Mn3Co4Ge (#123)
functional: r²SCAN
shear modulus: 119 GPa
Young's modulus: 299 GPa

Cu2HgSnSe2S2 (#42)
functional: r²SCAN
shear modulus: 22.5 GPa
Young's modulus: 60.6 GPa
Poisson ratio: 0.34
density: 6.05 g/cm³
hydrostatic bulk modulus: 64.7 GPa
universal anisotropy index: 0.88

Cu5Cr2O10 (#2)
functional: r²SCAN
shear modulus: 29 GPa
Young's modulus: 75 GPa

LaYRu2Si2 (#99)
functional: r²SCAN
shear modulus: 50.2 GPa
Young's modulus: 126 GPa
Poisson ratio: 0.26
density: 6.58 g/cm³
hydrostatic bulk modulus: 77.9 GPa
universal anisotropy index: 1.5

BaSrYTaO6 (#4)
functional: r²SCAN
shear modulus: 75 GPa
Young's modulus: 192 GPa

Tl2BiSbTe4 (P2/m)
functional: r2SCAN+rVV10
shear modulus: 21 GPa
Young's modulus: 53 GPa

KNa3WO5 (C2/m)
functional: r²SCAN
shear modulus: 26.0 GPa
Young's modulus: 67.2 GPa
Poisson ratio: 0.30
density: 4.22 g/cm³
hydrostatic bulk modulus: 54.7 GPa
universal anisotropy index: 1.2

Ti2VO6 (#58)
functional: r2SCAN+U
shear modulus: 86.2 GPa
Young's modulus: 219 GPa
Poisson ratio: 0.27
density: 4.13 g/cm³
hydrostatic bulk modulus: 153 GPa
universal anisotropy index: 0.68